La$_{3}$SiN in Pnma by r²SCAN+rVV10 → real relative permittivity (n² − k²) at 633 nm 2.4, dielectric loss factor ε″ at 633 nm wavelength 16
NaFeMo2O8 in C2/c by r²SCAN+U → bulk/shear modulus ratio 1.84, longitudinal wave velocity 4.24 km/s, v$_{t}$ 2.38 km/s, Debye sound velocity v$_{D}$ 2.65 km/s, θ$_{Debye}$ 321 K, κ$_{min}$ 0.83 W/mK
ZrSe3 in P21/m, As on Se's site, site 2e at 0.61 0.25 0.83, in the growth that favours it most by r²SCAN+rVV10 with HSE06 band edges → energy of defect formation with the Fermi level at the gap centre 1.13 eV
Ta$_{3}$WO$_{6}$ in R3, $\mathrm{Mo_{Ta}}$ (site 3 of 3), 1 in 12 by GGA-PBEsol → ΔE$_{sub}$ 0.18 eV
Rh5Zn in P4/mmm, (101) surface, 7.8 Å film by HSE12s → work function φ 4.46 eV
PrN(100) [Fm-3m]/CaAgAs(10-10) [P-62m] heterostructure by r²SCAN+rVV10 with HSE06 band edges (remark: 4f levels left out) → ΔE$_{v}$ (PrN relative to CaAgAs) -0.87 eV
IrPSe in P2$_{1}$3, (1 1 0)-oriented surface by r²SCAN+rVV10 → surface energy σ 2.09 J m⁻²
ZrNi$_{3}$As$_{2}$ in C2/m by r²SCAN → shortest Ni–As bond length 2.24 angstrom, shortest Zr–Ni bond length 2.82 angstrom, shortest Zr–As bond length 2.83 angstrom
Cs$_{2}$PbSn$_{2}$Se$_{4}$ in C2/m by r²SCAN+rVV10 → electron effective mass m$_{n}$* (density of states) 0.92 m_e, electron effective density of states (Nc) at 300 K 2.2e+19 cm^-3, energy of the next conduction band above the lowest one 0.39 eV, hole effective mass 0.64 m_e, DOS effective mass m*$_{DOS}$ (holes) 2.7 m_e, effective density of states in the valence band at 300 K 1.1e+20 cm^-3
Au$_{2}$InGa$_{2}$ in P2$_{1}$/m by r²SCAN → V$_{zz}$ at the In nucleus 6.05 ×10²¹ V/m², quadrupole asymmetry parameter for indium 0.34, In NQCC (absolute value) 113 MHz, highest NQR transition frequency for In 18.6 MHz
ReWS$_{3}$Se in P3m1 by RPA@r²SCAN → ΔH$_{f}$ -0.61 eV per atom
SrSiP2 in I-42d by r²SCAN → shortest Si–P bond length 2.25 angstrom, shortest Sr–P bond length 3.06 angstrom
V2SnC MAX phase in P63/mmc by r²SCAN → magnetic moment per atom 0.00 Bohr magnetons per atom
Ca2Zn6Sn in P-3m1 by r²SCAN → interband ε$_{2}$ at 3 eV 12, interband ε$_{2}$ at 5 eV 4.2
Mn$_{2}$VGa in Fm-3m by r²SCAN → G 67.1 GPa, elastic modulus 165 GPa, Poisson's ratio σ 0.23, crystal density 6.91 g/cm³, modulus of hydrostatic compression 103 GPa, universal anisotropy 2.1
SrAu4Sn6 in I-42m by r²SCAN → bulk modulus B 67 GPa
BaAgTe$_{2}$S$_{4}$ in I-42m by r²SCAN+rVV10 → optical reflectivity R at 450 nm 36 %, optical reflectivity R at 550 nm 40 %, optical reflectivity R at 633 nm 45 %, optical reflectivity R at 650 nm 45 %
Cu2SnSeS2 in Cmc21 by r²SCAN + SOC (remark: The undoped crystal's own electrons and holes change the coefficient by 10 μV/K or more up to 10¹⁹ per cm³ at 300 K, up to 10²⁰ at 600 K and up to 10²⁰ at 900 K, and the second set's often at heavier doping and lower temperature too. Those values, of which some even have their sign reversed, hang on the gap, and on giving electrons and holes the same relaxation time. r2SCAN usually makes a gap too narrow. HSE06 gives these bands a gap of 0.60 eV) → undoped conductivity σ along lattice vector c divided by scattering time τ at 300 K 0.92 ×10¹⁸ per Ω m s, undoped conductivity σ along lattice vector c divided by scattering time τ at 600 K 2.5 ×10¹⁸ per Ω m s, undoped conductivity σ along lattice vector c divided by scattering time τ at 900 K 4.7 ×10¹⁸ per Ω m s
Ta$_{2}$V$_{3}$Ge in R-3m by GGA-PBEsol → lowest ω$_{opt}$(Γ) (< 0 if imaginary) 135.6 1/cm, basal-plane ρ$_{e}$-ph at 300 K 73.28 μΩ-cm, phonon-induced electrical resistivity in the c direction at 300 K 61.33 μΩ-cm, electron-phonon mass enhancement parameter λ 0.781, conduction-electron mean free path at 300 K 1.964 nm
CuAg$_{4}$Au$_{5}$ in P4/mmm by r²SCAN → average volume of copper atoms by Bader partitioning 10.9 Å3, average volume of silver atoms by Bader partitioning 15.8 Å3, average volume of gold atoms by Bader partitioning 18.8 Å3
U$_{4}$Pd$_{11}$Ga$_{20}$ in C2/m by r²SCAN → magnitude of the U spin magnetic moment with spin-orbit coupling 2.25 Bohr magnetons
Am$_{6}$ReO$_{12}$ in R-3 by r²SCAN → μ$_{0M}$ 1.56 T, DOS spin polarization at E$_{F}$ 100 %
LaMg2SnGe in I4mm by r²SCAN → unscreened Drude plasma frequency ħω_p 4.44 eV, smallest eigenvalue of the unscreened plasma frequency tensor 3.42 eV, lowest bulk plasmon energy 13.04 eV, α$_{s}$ (opaque sample) 45 %, luminous transmittance of a 10 nm thick film 26 %, width of the hyperbolic region 0.00 eV
Na$_{3}$TlCl$_{4}$ in Pmmm by r²SCAN+rVV10 → calculated band gap 3.18 eV
Mg$_{3}$CuO$_{4}$ in Cmmm by HSE → magnetic moment per atom 0.12 Bohr magnetons per atom
MgCrN$_{2}$ in P6$_{3}$/mmc by HSE → calculated smallest direct gap 1.50 eV
C$_{12}$H$_{12}$FNO$_{3}$ in P-1 by r²SCAN+rVV10 → C$_{24}$ 0.9 GPa, C$_{25}$ 2.0 GPa, C$_{26}$ 0.3 GPa, C$_{34}$ 10.8 GPa, C$_{35}$ 4.3 GPa, C$_{36}$ 3.0 GPa
Ga$_{2}$AlNP$_{2}$ in P3m1 by PET-OMAD-S+D3(BJ) (machine-learned potential) (remark: without LO-TO splitting) → highest-frequency Γ mode without LO–TO splitting 684 1/cm
Co4Ga3Ge in P4/mmm, -0.5% uniaxial strain along [110] by r²SCAN → magnetic moment per atom 0.30 Bohr magnetons per atom
RuNi$_{2}$Cu$_{2}$Al$_{5}$ in P4/mmm, (1 1 0)-oriented surface, 4.2 Å film by GGA-PBEsol → work function φ 4.75 eV
CuMgVO$_{4}$ in Cmcm, $\mathrm{Vac_{O}}$, site 8g at 0.25 0.02 0.25 by HSE (remark: further charges may be stable) → (2+/+) charge transition level above the VBM 1.08 eV, (2+/+) charge transition level below the CBM 1.56 eV, (+/0) charge transition level above the VBM 1.35 eV, (+/0) charge transition level below the CBM 1.28 eV
non-crystalline Si$_{0.56}$La$_{0.36}$Al$_{0.08}$O$_{1.78}$ by r²SCAN+rVV10 (remark: a learned potential made the glass; this method failed its lab check; its conductivities tend to be low) → thermal conductivity (Allen-Feldman, 300 K) 0.651 W/mK, thermal diffusivity (300 K) 0.329 mm²/s